Co4Ga3Ge (space group R3) by r²SCAN+DMFT at 600 K with a fixed double counting, paramagnetic, from the conductivity under 0.5 eV -> DMFT plasma frequency from the optical conductivity below 0.5 eV 3.32 eV
Mn2Fe3Ga3 (space group Pmmm) by r²SCAN+DMFT at 600 K with a fixed double counting, paramagnetic, from the conductivity under 0.5 eV -> DMFT plasma frequency from the optical conductivity below 0.5 eV 3.84 eV